DFT results

Task: estimate the DFT-r2SCAN result for tetragonal Rb2CdF4 in I4/mmm (remark: without LO-TO splitting).
Answer: top optical phonon 430 cm-1

Task: estimate the PET-OMat-S (machine-learned potential) result for rock-salt LaSe in Fm-3m (remark: without LO-TO splitting).
Answer: top optical phonon 175 cm-1

Task: estimate the DFT-PBEsol result for CaAl2Si2-type BaCd2As2 in P-3m1 (remark: without LO-TO splitting).
Answer: top optical phonon 166 cm-1

Q: What does PET-OMAD-S (machine-learned potential) give for half-Heusler MgCuSb in F-43m (remark: without LO-TO splitting)?
A: The top optical phonon is 218 cm-1.